Simulation summary

- Ni3MnSe6 (space group R3): DFT-r2SCAN plasma frequency 1.57 eV, rms Fermi velocity 2.26 ×10⁵ m/s, resistivity times mean free path 49.7 ×10⁻¹⁶ Ω m², lowest plasma frequency 1.50 eV, highest plasma frequency 1.71 eV, resistivity times mean free path along best axis 44.0 ×10⁻¹⁶ Ω m²
- CeIr3B2 (space group P6/mmm): DFT-r2SCAN field gradient's asymmetry (B) 0.00
- LuNb6Cl18 (space group R-3): r²SCAN+rVV10 mean Bader charge (Lu) 2.15 e, mean Bader charge (Nb) 1.46 e, mean Bader charge (Cl) -0.60 e
- Sc2GaAlN4 (space group P4/mmm), +1.2% (001) biaxial strain: DFT-r2SCAN volume 10.5 Å³/atom
- TiP4O12 (space group C2/c): r²SCAN shifted to the HSE06 gap onset of direct absorption at 1 per μm 4.19 eV, theoretical onset above band gap 0.01 eV, onset of direct absorption at 10 per μm 4.24 eV, direct absorption at 589 nm 0.00 per μm, efficiency of an ideal solar cell 0.5 μm thick by direct absorption 0.0 %
- KClF2 (space group P63/mmc): GAM (remark: without LO-TO splitting) highest zone-center phonon frequency 531 cm-1
- NaBa2Y3Ag3Te9 (space group Cmcm): DFT-r2SCAN density 5.84 g/cm³, energy above competing phases 27 meV/atom, cohesive energy 3.92 eV/atom, states at Fermi level 0.24 per eV per atom
- ordered Hf0.5Zr0.5O2 (space group Pc), Al_Hf-W_Hf, ordered alloy phase: PBE0 (remark: some electrons of Al_Hf–W_Hf(-4) may be the host's own; Al_Hf–W_Hf(-4) may not be converged; some electrons of W_Hf(-3) may be the host's own) binding energy (positive if they attract) (Al_Hf(-1) + W_Hf(-3) → Al_Hf–W_Hf(-4)) -0.18 eV